DFT results

monoclinic AlAsBa2Bi (space group #11); r2SCAN+rVV10; absorption cross section per unit volume of a small sphere in water from 400 to 700 nm 12 μm²/μm³; absorption cross section per unit volume of a small sphere in water from 700 to 1350 nm 8.7 μm²/μm³